{"compound": "LiVO2(SO4)", "space_group": "#33", "method": "r²SCAN+U", "remark": "the crystal is unstable", "oxidation limit against Li [V]": 3.88, "reduction limit against Li [V]": 6.40}